| formula | space group | method | result |
|---|---|---|---|
| Bi₃AsTe₃S₃ | #160 | r²SCAN+rVV10 shifted to the HSE06 gap | calculated absorption onset energy minus bandgap 0.07 eV; photon energy at which the direct absorption coefficient reaches 10 μm⁻¹ 1.50 eV; direct absorption coefficient at 589 nm 40 per μm; ideal solar conversion efficiency of a 0.5 micron thick PV cell without phonon-assisted absorption 8.8 % |
| ordered InAs₀.₇₅P₀.₂₅ | #25 | r²SCAN+rVV10 shifted to the HSE06 gap | calculated absorption onset energy minus bandgap 0.08 eV; photon energy at which the direct absorption coefficient reaches 10 μm⁻¹ 2.18 eV; direct absorption coefficient at 589 nm 9.0 per μm; ideal solar conversion efficiency of a 0.5 micron thick PV cell without phonon-assisted absorption 19.2 % |
| RbFeS2 | C2/c | r²SCAN+rVV10 shifted to the HSE06 gap | calculated absorption onset energy minus bandgap 0.19 eV; photon energy at which the direct absorption coefficient reaches 10 μm⁻¹ 3.03 eV; direct absorption coefficient at 589 nm 0.00 per μm; ideal solar conversion efficiency of a 0.5 micron thick PV cell without phonon-assisted absorption 8.2 % |
| TlPdCl₆ | #12 | r²SCAN+rVV10 shifted to the HSE06 gap | calculated absorption onset energy minus bandgap 0.07 eV; photon energy at which the direct absorption coefficient reaches 10 μm⁻¹ 2.02 eV; ideal solar conversion efficiency of a 0.5 micron thick PV cell without phonon-assisted absorption 24.6 % |